AgPt₆Ta [P4/mmm]
functional: r²SCAN
ΔE_hull: 0.0 meV/atom
atomisation energy per atom: 6.07 eV/atom
DOS at EF: 0.74 per eV per atom
bare Sommerfeld coefficient: 13.92 mJ/(mol K²)
calculated density: 19.41 g/cm3
E_form (SOC): -0.438 eV/atom